{"formula": "rhombohedral Sc3CrO6", "sg": "R-3", "xc": "LAK", "spin moment of Cr [μB]": 2.47}
{"formula": "monoclinic chromium tetraphosphide", "sg": "C2/c", "xc": "HSE06", "spin moment of Cr [μB]": 1.81}